First-principles data

1. Pt2B (Pnnm): r2SCAN meta-GGA unit cell volume 78.53 Å³, number of atoms in the cell 6, volume per atom 13.09 Å³
2. GaAlB2P4 (Pm): PBE0 unit-cell volume 126.7 Å³, number of formula units Z 1
3. KYbSe2 (P63/mmc): HSE06 hybrid DFT volume of the conventional unit cell 224.7 Å³, number of atoms in the cell 8
4. IrInSn2 (Cmcm): r2SCAN meta-GGA conventional cell volume (16 atoms) 344.2 Å³
5. ErAl3C3 (P63/mmc): r2SCAN meta-GGA cell volume V 172.3 Å³, number of atoms in the cell 14
6. SrLa2Rh (P63/mmc): r2SCAN meta-GGA unit cell volume (8 atoms) 315.3 Å³
7. Lu(IO3)F2 (C2): r2SCAN meta-GGA conventional cell volume 366.2 Å³, number of formula units Z 4
8. Ag2HgSnSe2Te2 (Fmm2): DFT-LDA volume of the unit cell (Z = 4) 940.2 Å³, volume per atom 29.38 Å³
9. YZr2N3 (P-3m1): DFT (PBEsol) unit cell volume 74.89 Å³, number of formula units Z 1
10. HfZr2STe5 (Cm): rev-vdW-DF2 unit cell volume 520.9 Å³, number of formula units Z 2
11. Bi3InTe6 (R3m): r2SCANh volume of the unit cell (hexagonal axes) 1057 Å³, number of formula units Z 3
12. TlIn(BO3)2 (R-3): r2SCAN meta-GGA volume of the unit cell (hexagonal axes, Z = 3) 330.0 Å³
13. Ba5P4 (Pnma): DFT (PBEsol) cell volume 1140 Å³, number of formula units Z 4
14. Si3Ge5 (P-43m): GFN1-xTB (tight binding) cell volume 187.4 Å³, number of formula units Z 1
15. Ni2FeTe3 (P21/m): r2SCAN+rVV10 conventional cell volume 254.3 Å³, number of formula units Z 2, volume per atom 21.19 Å³
16. MgCdSi2Sb4 (I-4): Hartree-Fock unit-cell volume (16 atoms) 505.8 Å³
17. B3 BeSe: DFT-LDA unit-cell volume (Z = 4) 131.8 Å³
18. HfPtS4 (P1): PET-MAD-S 1.6+D3(BJ) (machine-learned potential) cell volume V (24 atoms) 496.4 Å³
19. NbP (F-43m): revPBE cell volume V (8 atoms) 175.9 Å³
20. Mn11SiO24 (P2): r2SCAN+U volume of the unit cell (36 atoms) 324.0 Å³, volume per atom 9.000 Å³
21. NaHS (P4/nmm): rev-vdW-DF2 unit cell volume (Z = 2) 113.4 Å³, volume per atom 18.89 Å³
22. Cd2GeP4 (Pnma): r2SCAN meta-GGA conventional cell volume (28 atoms) 613.8 Å³, volume per atom 21.92 Å³
23. YBO3 (R-3c): HSE06 hybrid DFT volume of the unit cell (hexagonal axes, 30 atoms) 355.8 Å³, volume per atom 11.86 Å³
24. Zr3Se4 (Cmmm): r2SCAN meta-GGA unit cell volume (14 atoms) 313.9 Å³, volume per atom 22.42 Å³
25. RhAuCd2In2 (P4/mmm): HSE12s volume of the unit cell 536.8 Å³, number of formula units Z 4
26. ordered Ta0.5Nb0.5W3 (Pmmm): PET-OMat-S (machine-learned potential) unit-cell volume 132.9 Å³, number of atoms in the cell 8, volume per atom 16.62 Å³
27. Y7TiW7SiO32 (P1): r2SCAN+U unit-cell volume (Z = 1) 589.0 Å³, volume per atom 12.27 Å³
28. ordered NaGaS0.5Se1.5 (R3m): rVV10 unit cell volume (hexagonal axes) 640.4 Å³, number of atoms in the cell 24
29. Nb2O5 (I4mm): r2SCAN meta-GGA unit cell volume (112 atoms) 1593 Å³
30. LaCrFeC2 (I-4m2): r2SCAN meta-GGA conventional cell volume (Z = 2) 129.9 Å³
31. Pb3Ge3Si2 (Pmm2): DFT (PBEsol) unit cell volume (8 atoms) 226.0 Å³
32. V9Mn8Fe2 (R-3m): r2SCAN meta-GGA conventional cell volume (hexagonal axes) 741.6 Å³, number of atoms in the cell 57